Simulation summary

1. VSiC2 [R3m, #160]: PBEsol+DMFT Sommerfeld coefficient γ 6.288 mJ/(mol K²)
2. Hf2TiNi2 [Immm], (001) surface, 8.4 Å film: PBEsol+DMFT Sommerfeld coefficient γ 21.835 mJ/(mol K²)